Simulation summary

Compound & Symmetry & Method & Remark & Result \\
\hline
Ba2ZnSb2 & Ibam & HSE06 + SOC & - & undoped Seebeck coefficient (c, 300 K) 354 μV/K; undoped Seebeck coefficient (c, 600 K) 261 μV/K; undoped Seebeck coefficient (c, 900 K) 185 μV/K \\
hexagonal GeSb2Te4 & R-3m & HSE06 + SOC & - & undoped Seebeck coefficient (300 K) 40 μV/K; undoped Seebeck coefficient (600 K) 55 μV/K \\
monoclinic LaBiO4 & No. 14 & r2SCAN + SOC & The undoped crystal's own electrons and holes change the coefficient by 10 μV/K or more up to 10¹⁸ per cm³ at 900 K, and the second set's often at heavier doping and lower temperature too. Those values hang on the gap, and on giving electrons and holes the same relaxation time. r2SCAN usually makes a gap too narrow. HSE06 gives these bands a gap of 2.23 eV & undoped Seebeck coefficient (best conducting, 900 K) -705 μV/K; undoped Seebeck coefficient (second, 900 K) -659 μV/K; undoped Seebeck coefficient (third, 900 K) -679 μV/K \\
monoclinic InTeSe3 & No. 11 & r2SCAN + SOC & The undoped crystal's own electrons and holes change the coefficient by 10 μV/K or more up to 10²¹ per cm³ at 300 K, up to 10²¹ at 600 K and up to 10²¹ at 900 K, and the second set's often at heavier doping and lower temperature too. Those values hang on the overlap, and on giving electrons and holes the same relaxation time. r2SCAN can close a real gap. HSE06 gives these bands no gap & undoped Seebeck coefficient (300 K) 4 μV/K; undoped Seebeck coefficient (600 K) 12 μV/K; undoped Seebeck coefficient (900 K) 18 μV/K \\
cubic ordered InAs0.75P0.25 & No. 215 & HSE06 + SOC & - & undoped Seebeck coefficient (600 K) -369 μV/K; undoped Seebeck coefficient (900 K) -235 μV/K \\
BaPt4As6 & C2/c & r2SCAN + SOC & The undoped crystal's own electrons and holes change the coefficient by 10 μV/K or more up to 10¹⁸ per cm³ at 600 K and up to 10¹⁹ at 900 K, and the second set's often at heavier doping and lower temperature too. Those values, of which some even have their sign reversed, hang on the gap, and on giving electrons and holes the same relaxation time. r2SCAN usually makes a gap too narrow. HSE06 gives these bands a gap of 0.64 eV & undoped Seebeck coefficient (best conducting, 300 K) -480 μV/K; undoped Seebeck coefficient (best conducting, 600 K) -277 μV/K; undoped Seebeck coefficient (best conducting, 900 K) -210 μV/K; undoped Seebeck coefficient (second, 300 K) 55 μV/K; undoped Seebeck coefficient (second, 600 K) 33 μV/K \\
rhombohedral ordered Ga0.8Al0.2Sb & No. 160 & HSE06 + SOC & - & undoped Seebeck coefficient (a, 600 K) -446 μV/K; undoped Seebeck coefficient (a, 900 K) -311 μV/K; undoped Seebeck coefficient (c, 600 K) -275 μV/K; undoped Seebeck coefficient (c, 900 K) -199 μV/K \\
BeSiSb2 & I-42d & r2SCAN + SOC & The undoped crystal's own electrons and holes change the coefficient by 10 μV/K or more up to 10¹⁸ per cm³ at 600 K and up to 10¹⁹ at 900 K, and the second set's often at heavier doping and lower temperature too. Those values hang on the gap, and on giving electrons and holes the same relaxation time. r2SCAN usually makes a gap too narrow. HSE06 gives these bands a gap of 0.73 eV & undoped Seebeck coefficient (a, 300 K) 84 μV/K; undoped Seebeck coefficient (a, 600 K) 54 μV/K; undoped Seebeck coefficient (a, 900 K) 39 μV/K; undoped Seebeck coefficient (c, 300 K) 306 μV/K; undoped Seebeck coefficient (c, 600 K) 162 μV/K; undoped Seebeck coefficient (c, 900 K) 113 μV/K \\
orthorhombic BaLaCuTe2Se & No. 63 & HSE06 + SOC & - & undoped Seebeck coefficient (a, 600 K) -255 μV/K; undoped Seebeck coefficient (a, 900 K) -201 μV/K; undoped Seebeck coefficient (b, 900 K) -49 μV/K; undoped Seebeck coefficient (c, 600 K) -384 μV/K; undoped Seebeck coefficient (c, 900 K) -314 μV/K \\
γ′-GaSe & No. 166 & HSE06 + SOC & - & undoped Seebeck coefficient (a, 900 K) -820 μV/K; undoped Seebeck coefficient (c, 900 K) 270 μV/K \\
monoclinic ZrS3 & No. 11 & r2SCAN + SOC & - & undoped Seebeck coefficient (best conducting, 900 K) -251 μV/K; undoped Seebeck coefficient (second, 900 K) -517 μV/K; undoped Seebeck coefficient (third, 900 K) 550 μV/K \\
CdO & P3m1 & r2SCAN + SOC & The undoped crystal's own electrons and holes change the coefficient by 10 μV/K or more up to 10¹⁹ per cm³ at 300 K, up to 10²⁰ at 600 K and up to 10²⁰ at 900 K, and the second set's often at heavier doping and lower temperature too. Those values, of which some even have their sign reversed, hang on the gap, and on giving electrons and holes the same relaxation time. r2SCAN usually makes a gap too narrow & undoped Seebeck coefficient (a, 300 K) -150 μV/K; undoped Seebeck coefficient (a, 600 K) -105 μV/K; undoped Seebeck coefficient (a, 900 K) -94 μV/K; undoped Seebeck coefficient (c, 300 K) -181 μV/K; undoped Seebeck coefficient (c, 600 K) -137 μV/K \\